First-principles data

Sr2NBr(0001) (R-3m)/InVO4(010) (Cmcm) | r2SCAN+rVV10 with HSE06 band edges | valence band step from InVO4 to Sr2NBr: 3.62 eV | conduction band step from InVO4 to Sr2NBr: 1.85 eV
BiGaO3(010) (Pcca)/4H SiC(11-20) | r2SCAN+rVV10 with HSE06 band edges | valence band step from SiC to BiGaO3: -1.10 eV | conduction band step from SiC to BiGaO3: -1.30 eV
CdO(100) (Fm-3m)/RbSmO2(10-14) (R-3m) | r2SCAN+rVV10 with HSE06 band edges (remark: 4f levels left out) | valence band step from RbSmO2 to CdO: 0.38 eV | conduction band step from RbSmO2 to CdO: -3.62 eV
ZnS(110) (F-43m)/CuI(110) (F-43m) | r2SCAN+rVV10 with HSE06 band edges | valence band step from CuI to ZnS: -1.49 eV | conduction band step from CuI to ZnS: -0.638 eV
ZnTe(110) (F-43m)/BaAgP(10-12) (P6_3/mmc) | r2SCAN+rVV10 with HSE06 band edges | valence band step from BaAgP to ZnTe: -0.40 eV | conduction band step from BaAgP to ZnTe: 0.90 eV
MoS2(0001) (P6_3/mmc)/Ta2O5(100) (C2/c) | r2SCAN+rVV10 with HSE06 band edges | valence band step from Ta2O5 to MoS2: 2.96 eV | conduction band step from Ta2O5 to MoS2: -0.279 eV
CaSnO3(001) (Pnma)/ZnSe(110) (F-43m) | r2SCAN+rVV10 with HSE06 band edges | valence band step from ZnSe to CaSnO3: -2.22 eV | conduction band step from ZnSe to CaSnO3: -0.354 eV
SiGe(110) (F-43m)/GaP(110) (F-43m) | r2SCAN+rVV10 with HSE06 band edges (remark: not checked against measurements) | valence band step from GaP to SiGe: 0.90 eV
AlSb(100) (F-43m)/CuInTe2(001) (I-42d), fit 3 | r2SCAN+rVV10 (remark: not checked against measurements) | valence band step from CuInTe2 to AlSb: -0.59 eV | conduction band step from CuInTe2 to AlSb: 0.37 eV
La2O3(0001) (P-3m1)/Bi2GeTe4(0001) (R-3m) | r2SCAN+rVV10 with HSE06 band edges | valence band step from Bi2GeTe4 to La2O3: -1.81 eV | conduction band step from Bi2GeTe4 to La2O3: 3.12 eV
GaP(100) (F-43m)/As2O5(100) (P2_12_12_1) | r2SCAN+rVV10 with HSE06 band edges | valence band step from As2O5 to GaP: 3.83 eV | conduction band step from As2O5 to GaP: 2.26 eV
Pnma GdScO3(110) on Ibam SiS2(100) | r2SCAN+rVV10 with HSE06 band edges (remark: 4f levels left out) | valence band step from SiS2 to GdScO3: 1.14 eV | conduction band step from SiS2 to GdScO3: 3.54 eV
GeTe(11-20) (R3m)/BaZnO2(10-10) (P3_121) | r2SCAN+rVV10 with HSE06 band edges | valence band step from BaZnO2 to GeTe: 2.47 eV | conduction band step from BaZnO2 to GeTe: -0.802 eV
Sr3GeO(001) (Pnma)/MgWO4(110) (P2/c), fit 2 | r2SCAN+rVV10 with HSE06 band edges | valence band step from MgWO4 to Sr3GeO: 4.69 eV | conduction band step from MgWO4 to Sr3GeO: 0.539 eV
Sc2Te3(001) (Fddd)/CuI(11-20) (P6_3mc) | r2SCAN+rVV10 with HSE06 band edges | valence band step from CuI to Sc2Te3: 0.92 eV | conduction band step from CuI to Sc2Te3: -1.34 eV
BaTiO3(010) (Amm2)/BP(110) (F-43m) | r2SCAN+rVV10 with HSE06 band edges | valence band step from BP to BaTiO3: -2.82 eV | conduction band step from BP to BaTiO3: -1.25 eV
As2Se3(010) (P2_1/c)/BaSnO3(110) (Pm-3m), fit 2 | r2SCAN+rVV10 with HSE06 band edges | valence band step from BaSnO3 to As2Se3: 2.15 eV | conduction band step from BaSnO3 to As2Se3: 1.53 eV
NbRuSb(110) (F-43m)/GeTe(100) (Fm-3m), fit 2 | r2SCAN+rVV10 with HSE06 band edges | valence band step from GeTe to NbRuSb: -0.793 eV | conduction band step from GeTe to NbRuSb: -0.0808 eV
P4/nmm SnO(001) on P42/nmc ZrO2(100) | r2SCAN+rVV10 with HSE06 band edges | valence band step from ZrO2 to SnO: 2.73 eV | conduction band step from ZrO2 to SnO: -2.72 eV
P2/c InTaO4(110) on Pnma GdAlO3(100) | r2SCAN+rVV10 with HSE06 band edges (remark: 4f levels left out) | valence band step from GdAlO3 to InTaO4: 0.55 eV | conduction band step from GdAlO3 to InTaO4: -0.93 eV
Fm-3m PbSe(100) on I4/mmm Sr3Ti2O7(001) | r2SCAN+rVV10 with HSE06 band edges | valence band step from Sr3Ti2O7 to PbSe: 1.59 eV
SrTiO3(110) (Pm-3m)/AlP(110) (F-43m) | r2SCAN+rVV10 with HSE06 band edges | valence band step from AlP to SrTiO3: -2.91 eV | conduction band step from AlP to SrTiO3: -1.84 eV
R-3c TeO3(01-12) on Pca21 ZrO2(100) | r2SCAN+rVV10 with HSE06 band edges | valence band step from ZrO2 to TeO3: -1.44 eV | conduction band step from ZrO2 to TeO3: -3.80 eV
Sb2Te3(0001) (R-3m)/SrO2(001) (I4/mmm) | r2SCAN+rVV10 with HSE06 band edges | valence band step from SrO2 to Sb2Te3: 1.55 eV | conduction band step from SrO2 to Sb2Te3: -2.94 eV